Calculated properties

formula; space group; case; theory; remark; result
tetragonal Ge7Hf4In; I-4m2, no. 119; -; r2SCAN meta-GGA; -; cell volume per atom 18.2 Å³/atom
monoclinic F5Tl; Cm, no. 8; -; r2SCAN+rVV10; -; E_form -1.32 eV/atom
monoclinic Cu2Ga2SeTe3; C2, no. 5; -; DFT-LDA; -; E_form -0.29 eV/atom
wurtzstannite Cu2S4SnZn; -; -; r2SCAN with spin–orbit coupling; The undoped crystal's own electrons and holes change the coefficient by 10 μV/K or more up to 10¹⁹ per cm³ at 600 K and up to 10²⁰ at 900 K, and the second set's often at heavier doping and lower temperature too. Those values, of which some even have their sign reversed, hang on the gap, and on giving electrons and holes the same relaxation time. r2SCAN usually makes a gap too narrow. HSE06 gives these bands a gap of 1.22 eV; "Seebeck coefficient S (undoped, DOS scattering, 300 K) -643 μV K⁻¹; Seebeck coefficient S (undoped, DOS scattering, 600 K) -314 μV K⁻¹; Seebeck coefficient S (undoped, DOS scattering, 900 K) -206 μV K⁻¹"
monoclinic BO3Sc; C2/c, no. 15; (30-1)-oriented surface; r2SCAN meta-GGA; -; surface energy γ 0.94 J m-2
orthorhombic Ga4GdPt2Y; Amm2, no. 38; -; r2SCAN meta-GGA; -; "gadolinium 5d density of states at the Fermi energy per eV per gadolinium atom 0.57; gadolinium 4f density of states at the Fermi energy per eV per gadolinium atom 0.028; yttrium 4d density of states at the Fermi energy per eV per yttrium atom 0.57; platinum 5d density of states at the Fermi energy per eV per platinum atom 0.17; gallium 4s density of states at the Fermi energy per eV per gallium atom 0.024; gallium 4p density of states at the Fermi energy per eV per gallium atom 0.24"
monoclinic Al4O7Zn; C2/c, no. 15; -; r2SCAN meta-GGA; -; "RMS atomic displacement (O, a axis, 298 K) 0.086 angstrom; root-mean-square displacement of oxygen atoms along b at 298 K 0.082 angstrom; u_rms of O along c at 298 K 0.082 angstrom"
tetragonal Pt4V; I4/m, no. 87; -; r2SCAN meta-GGA; -; "logarithmic volume derivative of the magnetic moment 9.97; B 244 GPa"
monoclinic FH5Na6; C2/m, no. 12; -; r2SCAN meta-GGA; -; "44 component of the elastic stiffness tensor in Voigt notation 22.4 GPa; 55 component of the elastic stiffness tensor in Voigt notation 22.5 GPa; 66 component of the elastic stiffness tensor in Voigt notation 23.7 GPa; 15 component of the elastic stiffness tensor in Voigt notation 1.6 GPa; 25 component of the elastic stiffness tensor in Voigt notation -1.5 GPa; 35 component of the elastic stiffness tensor in Voigt notation 0.0 GPa"
FeAl3; Cmcm; -; r2SCAN meta-GGA; -; "iron electric field gradient (Vzz) -1.40 ×10²¹ V/m²; EFG asymmetry parameter η at the Fe site 0.45"
triclinic C16H13NO3; P-1, no. 2; -; r2SCAN+rVV10; -; "effective electron mass at 24° to the b* axis 2.8 m_e; electron effective mass at 7° from [011] 4.2 m_e"
tetragonal FeRhTi4; P4/mmm, no. 123; -; r2SCAN meta-GGA; -; Fe magnetic moment 0.77 Bohr magnetons
triclinic B2Mg2O5; -; nitrogen-on-oxygen substitution (N_O), Wyck. 2i, x/a = 0.06, y/b = 0.86, z/c = 0.3; r2SCAN with HSE06 band edges; -; "ZPL (e⁻ capture at q = 0) 4.39 eV; lattice reorganization energy λ (e⁻ capture, initial q = 0) 1.64 eV; ⟨ħω⟩ (e⁻ capture, initial q = 0) 104 meV; luminescence band maximum for radiative capture of an electron by the defect with charge 0 2.75 eV; emission linewidth at 300 K for electron capture by the 0 charge state 0.99 eV"
trigonal B4Pt6Sr; P-3m1, no. 164; -; r2SCAN meta-GGA; -; "wavelength of the reflectance dip 720 nm; reflectance at the dip minimum 45 %"
rhombohedral Au4CaGa2Zn; R-3m, no. 166; -; r2SCAN meta-GGA; -; "CIELAB lightness 86; CIELAB red-green coordinate a* 5; CIELAB b* (+ yellow, − blue) 3; CIE 1976 a,b chroma 6"
tetragonal AsBr2Pb4Sb; I-4m2, no. 119; -; r2SCAN meta-GGA; -; "volumetric mass density 7.482 g/cc; average nearest-neighbor distance 2.993 angstrom; lattice constant a 6.333 angstrom; c 13.12 angstrom; ⟨dNN⟩ (Pb site, 6-fold coordination) 3.218 angstrom"